Within r2SCAN+U shifted to the HSE06 gap, monoclinic Sr₂CeCrO₆ [P2₁/c, No. 14] is found to have a calculated onset above band gap of 0.23 eV, an onset of direct absorption at 10 per μm of 2.83 eV, a direct absorption at 589 nm of 0.00 per μm and an efficiency of an ideal solar cell 0.5 μm thick by direct absorption of 7.8 %. Within r2SCAN+rVV10 shifted to the HSE06 gap, monoclinic Na₃AgPu₂Se₆ [C2/m, No. 12] is found to have a calculated onset above band gap of 0.17 eV, an onset of direct absorption at 10 per μm of 1.07 eV, a direct absorption at 589 nm of 12 per μm and an efficiency of an ideal solar cell 0.5 μm thick by direct absorption of 24.0 %. monoclinic Sr₂MnTaO₆ [C2/m, No. 12] was studied in r2SCAN+U shifted to the HSE06 gap, where its calculated onset above band gap equals 0.02 eV, its onset of direct absorption at 10 per μm equals 3.16 eV, its direct absorption at 589 nm equals 0.00 per μm and its efficiency of an ideal solar cell 0.5 μm thick by direct absorption equals 10.2 %. Within r2SCAN+U shifted to the HSE06 gap, monoclinic Cs₃CrO₄ [C2, No. 5] is found to have a calculated onset above band gap of 0.11 eV, an onset of direct absorption at 10 per μm of 4.10 eV, a direct absorption at 589 nm of 0.00 per μm and an efficiency of an ideal solar cell 0.5 μm thick by direct absorption of 5.2 %.